| Crystal | Space group | Case | Theory | Remark | Result |
|---|---|---|---|---|---|
| non-crystalline Hf0.47Si0.31Zr0.22Ox | - | - | r²SCAN+rVV10 | a learned potential made the glass | harmonic heat capacity (500 K) 0.444 J/(g K); harmonic heat capacity (600 K) 0.463 J/(g K) |
| La1 Mg3 Pt1 | No. 11 | - | r2SCAN meta-GGA | - | permittivity at 633 nm (ε1) -11; permittivity at 633 nm (ε2) 18 |
| O1 Zn1 | - | Na–N defect pair (Na(Zn)–N(O)) | r2SCAN meta-GGA | N_O–Na_Zn(+4) may not be converged | transition level above valence band (+4/+2) -0.42 eV |
| pyrite-type SiN2 | - | - | r²SCAN shifted to the HSE06 gap | - | onset of direct absorption at 10 per μm 7.67 eV; direct absorption at 589 nm 0.00 per μm; efficiency of an ideal solar cell 0.5 μm thick by direct absorption 0.0 % |
| Ni3 Si1 Y3 | No. 12 | - | r2SCAN meta-GGA | - | states at the Fermi level per eV per atom of its element (Y 4d) 0.85; states at the Fermi level per eV per atom of its element (Ni 3d) 0.44; states at the Fermi level per eV per atom of its element (Si 3p) 0.44 |
| Ba2 Ir3 O9 | No. 197 | - | HSE06 hybrid DFT | - | sizes of the largest moments within atomic spheres (Ir) 0.72 μB; sizes of the largest moments within atomic spheres (O) 0.18 μB |
| Fr1 K1 O3 Sn1 | No. 15 | - | r2SCAN meta-GGA | - | electron density of states mass 0.38 m_e; effective density of conduction states at 300 K 5.8e+18 per cm³; distance to the next conduction band 2.67 eV; hole mass 2.1 m_e; hole density of states mass 7.1 m_e; effective density of valence states at 300 K 4.7e+20 per cm³ |
| Mg5AgIn4 | P4/mmm | - | r2SCAN meta-GGA | - | unscreened plasma energy of free electrons 8.26 eV; least unscreened plasma energy over polarisations 7.16 eV; lowest plasmon 11.16 eV; plasmonic quality −ε1/ε2 at 633 nm 1.9; sunlight absorbed by an opaque piece 15 %; daylight through a 10 nm film 20 % |